Computed values

| crystal | space group | case | theory | remark | result |
|---|---|---|---|---|---|
| amorphous Zr0.8Ti0.2O2 on GaN | - | - | r²SCAN with hybrid band edges | a learned potential made the glass | hole barrier height 1.035 eV |
| Sr2Ca4Mn5TiO18 | P-3 | - | r²SCAN+U | - | ΔE_f -2.7 eV per atom |
| silver chromate (Ag2CrO4) | Fddd | - | r2SCAN meta-GGA | - | theoretical lowest direct bandgap 0.73 eV |
| YNaP2Se6 | P-1 | - | r²SCAN+rVV10 | - | nearest-neighbour P–Se distance 2.16 Å; nearest-neighbour Y–Se distance 2.90 Å; nearest-neighbour Na–Se distance 2.95 Å |
| beta-gallium oxide | - | Bi substitutional on Ga, atomic position 4i: 0.34, 0, 0.19 | DD-RSH-CAM | further charges may be stable | (+2/+1) thermodynamic transition level above the valence band edge 2.94 eV; (+2/+1) thermodynamic transition level below the conduction band edge 2.79 eV; (+1/0) thermodynamic transition level above the valence band edge 3.07 eV; (+1/0) thermodynamic transition level below the conduction band edge 2.66 eV |
| Sn2Au4Y3Si2 | Immm | - | r2SCAN meta-GGA | - | NN Si–Si separation 2.40 Å; nearest-neighbour Au–Si distance 2.42 Å; nearest-neighbour Au–Sn distance 2.82 Å; nearest-neighbour Y–Au distance 3.09 Å; nearest-neighbour Y–Si distance 3.09 Å |
| Os4LaAs12 | Im-3 | - | r2SCAN meta-GGA | - | C11 281 GPa; C12 76.6 GPa; C44 83.1 GPa |
| Ga2MnCu3Se6 | Fdd2 | - | r2SCAN meta-GGA | - | magnetic moment per atom 0.3 Bohr magnetons per atom |
| NpY2PbO8 | Cmmm | - | r2SCAN meta-GGA | - | nearest-neighbour Np–O distance 2.02 Å; nearest-neighbour Pb–O distance 2.04 Å; nearest-neighbour Y–O distance 2.24 Å |
| HgAs2 | Pna2_1 | - | DFT (PBEsol) | - | polycrystalline shear wave velocity 1.686 km/s; Debye temperature (elastic) 187.4 K |
| CePd2In | P63/mmc | (10-10) surface, 8.0 Å film | r2SCAN meta-GGA | doubtful: the cells may be in different spin or electronic states, so their differences needn't come from the stated change | DOS near E_F (about ±0.2 eV) 2.107 states/eV per atom; spin polarization around the Fermi energy 69.60 %; largest local spin magnetic moment μ_spin 0.933 μ_B |
| Sc2Pt2Al | Immm | - | DFT-LDA | - | ΔE_f -1.2 eV per atom |